crystal & symmetry & method & result \\
\hline
Sn$_{3}$Se$_{2}$ & I4/mmm & rVV10 & unit cell volume (10 atoms) 293.5 Å³ \\
fcc ScH$_{2}$ & - & PBEsol & unit cell volume 105.5 Å³; number of formula units Z 4 \\
pyrochlore Lu$_{2}$Hf$_{2}$O$_{7}$ & - & PBE & unit cell volume (Z = 8) 1117 Å³ \\
MnInSi & Pnma & HSE06 & unit cell volume (Z = 4) 174.6 Å³; volume per atom 14.55 Å³ \\
RbAuC$_{2}$ & P4$_{2}$/mmc & HSE06 & unit cell volume 224.7 Å³; number of formula units Z 2 \\
Hf$_{2}$Ti$_{4}$ZnAl & I4/mmm & r2SCAN & unit cell volume 280.3 Å³; number of formula units Z 2; volume per atom 17.52 Å³ \\
quadruple perovskite Cu$_{3}$AgV$_{4}$O$_{12}$ & - & PET-MAD-S 1.6 (machine-learned potential) & unit cell volume (Z = 2) 378.6 Å³; volume per atom 9.464 Å³ \\
ordered Rb$_{0.5}$K$_{1.5}$S & Pn-3m & r2SCAN & unit cell volume (12 atoms) 423.5 Å³ \\
Si5C3 & P-43m & PBE & unit cell volume 101.4 Å³; number of atoms in the cell 8; volume per atom 12.68 Å³ \\
TaPtSi & Pnma & GAM & unit cell volume 177.6 Å³; number of atoms in the cell 12 \\
MnFe$_{2}$Co & P-6m2 & SevenNet-l3i5 (machine-learned potential) & unit cell volume 44.79 Å³; number of atoms in the cell 4; volume per atom 11.20 Å³ \\
SnC$_{2}$Sb$_{3}$ & P3m1 & PBEsol & unit cell volume (18 atoms) 431.6 Å³; volume per atom 23.98 Å³ \\
Au$_{2}$SiTe$_{2}$Se & Imm2 & r2SCAN+rVV10 & unit cell volume (12 atoms) 327.2 Å³ \\
NiPtGa & Pnma & r2SCAN & unit cell volume 158.8 Å³; number of formula units Z 4; volume per atom 13.23 Å³ \\
CuO & P4$_{2}$/mmc & optB88-vdW & unit cell volume 44.38 Å³; number of formula units Z 2; volume per atom 11.09 Å³ \\
Pt$_{3}$Al & Pm-3m & MACE-MPA-0 (machine-learned potential) & unit cell volume (Z = 1) 60.38 Å³; volume per atom 15.09 Å³ \\
RbScTiO4 & I4mm & MACE-MPA-0 (machine-learned potential) & unit cell volume (Z = 2) 215.7 Å³; volume per atom 15.41 Å³ \\
ZrSeS & P2$_{1}$3 & SevenNet-l3i5 (machine-learned potential) & unit cell volume 271.2 Å³; number of formula units Z 4 \\
CaPbHf$_{2}$O$_{6}$ & Pmm2 & BLYP & unit cell volume 148.2 Å³; number of atoms in the cell 10; volume per atom 14.82 Å³ \\
Bi$_{3}$InS$_{3}$Se$_{3}$ & R3m & PET-OMAD-S+D3(BJ) (machine-learned potential) & unit cell volume (hexagonal axes) 732.4 Å³; number of atoms in the cell 30 \\
ordered In$_{0.5}$Ga$_{0.5}$S$_{0.25}$Te$_{0.75}$ & P3m1 & HSE06+D3(BJ) & unit cell volume 232.1 Å³; number of atoms in the cell 8 \\
RbAg$_{2}$In$_{3}$ & Cmcm & r2SCAN & unit cell volume (Z = 4) 644.9 Å³ \\
Sr$_{5}$Si$_{7}$ & P2$_{1}$/m & r2SCAN+rVV10 & unit cell volume 603.1 Å³; number of atoms in the cell 24 \\
Sc$_{2}$Pt & Pnma & r2SCAN & unit cell volume 244.2 Å³; number of atoms in the cell 12 \\